copper indium titanium telluride (CuInTiTe3) in P21/m
functional: r2SCAN+rVV10
absorption cross section per particle volume (C_abs/V) for a small sphere immersed in water, 400 to 700 nm: 13 μm²/μm³
absorption cross section per particle volume (C_abs/V) for a small sphere immersed in water, 700 to 1350 nm: 3.4 μm²/μm³

Rb3Pa2PuO9 in P-3m1
functional: r2SCAN shifted to the HSE06 gap
long-wavelength refractive index: 2.03
optical permittivity ε_opt: 4.14
refractive index at a wavelength of 589 nm: 2.10
double refraction at long wavelengths: 0.006
birefringence Δn at 589 nm: 0.006
Abbe value: 20

hafnium strontium yttrium oxynitride glass (Hf0.52Sr0.39Y0.09O1.406N0.106)
functional: r2SCAN+rVV10
remark: a learned potential made the glass
ε∞: 3.91
ε_static: 16.3

intermetallic TaNiPt4 in Cmmm
functional: r2SCAN
modulus of elasticity in shear: 90.7 GPa
E-modulus: 243 GPa
Poisson's ratio ν: 0.34
mass per unit volume: 19 g/cm3
bulk modulus: 257 GPa
A^U: 0.49